First-principles data

CuMg2O3 (C2/m, no. 12), 300 K
functional: r2SCAN
intragrain lattice thermal conductivity along a for a grain size of 100 nm: 9.3 W m-1 K-1
lattice contribution to the thermal conductivity along b within one grain of size 100 nm: 10 W m-1 K-1
κL along c in a single 100 nm grain: 9.8 W m-1 K-1

AuSiAs (R3m, no. 160), -3% uniaxial deformation along [11-20]
functional: r2SCAN
remark: without LO-TO splitting
highest phonon wavenumber at q = 0 (without LO–TO splitting): 491 cm⁻¹

GdIr2Si2 (I4/mmm)
functional: r2SCAN
shear modulus G: 117 GPa
Young modulus: 289 GPa

SrLu2Se4 (Fd-3m)
functional: PBEsol
static dielectric constant ε0: 13.1

Lu3Ir (Pnma, no. 62)
functional: r2SCAN
lutetium 5d density of states at the Fermi energy per eV per lutetium atom: 0.66
lutetium 4f density of states at the Fermi energy per eV per lutetium atom: 0.002
iridium 5d density of states at the Fermi energy per eV per iridium atom: 0.20

Ca2Hf7O16 (R-3)
functional: r2SCAN
Ca-site Vzz: -0.97 ×10²¹ V/m²
EFG asymmetry (Ca): 0.00
magnitude of CQ(Ca): 0.952 MHz
highest-frequency Ca NQR line: 0.204 MHz

CsLiUS3 (Cmcm, no. 63)
functional: r2SCAN+rVV10 shifted to the HSE06 gap
calculated offset of the absorption onset above the band gap: 0.13 eV
optical absorption edge at 10 μm⁻¹ (direct transitions only): 3.00 eV
linear absorption coefficient (direct transitions, 589 nm): 0.00 per μm
maximum theoretical PV efficiency for a 0.5-micrometer-thick absorber (direct absorption only): 6.8 %

As2TeSe2 (R3m, no. 160)
functional: r2SCAN and r2SCAN+rVV10
remark: signs depend on the cell's orientation
purely electronic Pockels coefficient r51: -1.25 pm/V
purely electronic Pockels coefficient r33: -3.52 pm/V
purely electronic Pockels coefficient r22: -1.08 pm/V
purely electronic Pockels coefficient r13: -0.59 pm/V